Computed values

TiMo3N4 in Pm-3m / r²SCAN / chroma √(a*² + b*²) 5 / L* colour parameter 89 / a* 0.00 / b* 5 / smallest principal plasma frequency ħω_p 5.36 eV / ratio of the second-largest to the largest principal plasma energy 1